Q: What does r²SCAN give for Ag2BrF2 [Immm, orthorhombic]?
A: The unscreened Drude plasma energy is 2.78 eV, the minimum Drude plasma frequency over polarization directions is 0.55 eV, the lowest-energy plasmon is 2.81 eV, the interband transition threshold is 0.48 eV, the transparency window width above the plasmon energy is 0.80 eV and the plasmonic quality factor −ε1/ε2 at 633 nm is 1.7.

Q: What does r²SCAN give for SrPdGa [P-6m2]?
A: The unscreened Drude plasma energy is 5.64 eV, the minimum Drude plasma frequency over polarization directions is 4.31 eV, the lowest-energy plasmon is 10.88 eV, the plasmonic quality factor −ε1/ε2 at 633 nm is 1.5 and the total solar absorptance of an opaque surface is 33 %.

Q: What does r²SCAN give for Pd4Cu3In [P4/mmm]?
A: The unscreened Drude plasma energy is 5.84 eV, the minimum Drude plasma frequency over polarization directions is 5.57 eV, the plasmonic quality factor −ε1/ε2 at 633 nm is 0.46, the total solar absorptance of an opaque surface is 35 %, the T_lum (film thickness 10 nm) is 28 % and the width of the hyperbolic frequency range is 0.00 eV.

Q: What does r²SCAN give for CaTiTaIr2 [I-4m2, tetragonal]?
A: The unscreened Drude plasma energy is 3.47 eV, the minimum Drude plasma frequency over polarization directions is 3.41 eV, the lowest-energy plasmon is 13.16 eV, the total solar absorptance of an opaque surface is 51 %, the T_lum (film thickness 10 nm) is 34 % and the width of the hyperbolic frequency range is 0.00 eV.

Task: estimate the r²SCAN result for Pd2ZnBi [P4/mmm, tetragonal].
Answer: unscreened Drude plasma energy 5.91 eV, minimum Drude plasma frequency over polarization directions 5.02 eV, lowest-energy plasmon 11.89 eV, plasmonic quality factor −ε1/ε2 at 633 nm 0.49, total solar absorptance of an opaque surface 35 % and T_lum (film thickness 10 nm) 23 %

Task: estimate the r²SCAN result for CaPtCd2 [Pnma, orthorhombic].
Answer: unscreened Drude plasma energy 3.90 eV, minimum Drude plasma frequency over polarization directions 3.55 eV, lowest-energy plasmon 8.42 eV, plasmonic quality factor −ε1/ε2 at 633 nm 0.60, total solar absorptance of an opaque surface 35 % and T_lum (film thickness 10 nm) 38 %

Task: estimate the r²SCAN result for Pd5In2Ge [Pbam, orthorhombic].
Answer: unscreened Drude plasma energy 4.35 eV, minimum Drude plasma frequency over polarization directions 3.84 eV, plasmonic quality factor −ε1/ε2 at 633 nm 0.35, total solar absorptance of an opaque surface 36 %, T_lum (film thickness 10 nm) 32 % and width of the hyperbolic frequency range 0.00 eV

Q: What does r²SCAN give for VNi4Zn [C2/m, monoclinic]?
A: The unscreened Drude plasma energy is 4.35 eV, the minimum Drude plasma frequency over polarization directions is 3.29 eV, the lowest-energy plasmon is 12.65 eV, the plasmonic quality factor −ε1/ε2 at 633 nm is 0.25, the total solar absorptance of an opaque surface is 32 % and the T_lum (film thickness 10 nm) is 13 %.

Task: estimate the r²SCAN result for Ti3Rh2Zn3 [P-62m].
Answer: unscreened Drude plasma energy 3.15 eV, minimum Drude plasma frequency over polarization directions 2.82 eV, lowest-energy plasmon 13.82 eV, plasmonic quality factor −ε1/ε2 at 633 nm 0.11, total solar absorptance of an opaque surface 40 % and T_lum (film thickness 10 nm) 22 %

Q: What does r²SCAN give for SrNi2In9 [P6/mmm]?
A: The unscreened Drude plasma energy is 4.31 eV, the minimum Drude plasma frequency over polarization directions is 4.25 eV, the lowest-energy plasmon is 11.61 eV, the plasmonic quality factor −ε1/ε2 at 633 nm is 0.66, the total solar absorptance of an opaque surface is 30 % and the T_lum (film thickness 10 nm) is 18 %.

Task: estimate the r²SCAN result for Nb14MoIr [P4/mmm, tetragonal].
Answer: unscreened Drude plasma energy 6.84 eV, minimum Drude plasma frequency over polarization directions 6.76 eV, lowest-energy plasmon 11.39 eV, plasmonic quality factor −ε1/ε2 at 633 nm 0.20, total solar absorptance of an opaque surface 31 % and T_lum (film thickness 10 nm) 17 %

Task: estimate the r²SCAN result for La2TiPd3Ge4 [P-4m2].
Answer: unscreened Drude plasma energy 3.24 eV, minimum Drude plasma frequency over polarization directions 0.91 eV, lowest-energy plasmon 13.98 eV, plasmonic quality factor −ε1/ε2 at 633 nm 0.04, total solar absorptance of an opaque surface 45 % and T_lum (film thickness 10 nm) 29 %